DFT results

formula	symmetry	method	result
Rb2CuMnSe4	Fddd	r2SCAN with spin–orbit coupling	m_orb(Cu) for M ∥ b 0.022 μ_B; m_orb(Mn) for M ∥ b 0.016 μ_B; m_orb(Se) for M ∥ b 0.002 μ_B; Cu orbital moment for magnetization along the c axis 0.020 μ_B; Mn orbital moment for magnetization along the c axis 0.016 μ_B; Se orbital moment for magnetization along the c axis 0.001 μ_B
Fe4CoSi	P4/mmm	r2SCAN with spin–orbit coupling	Co orbital moment for magnetization along the c axis 0.059 μ_B; Co orbital moment for magnetization along the a axis 0.061 μ_B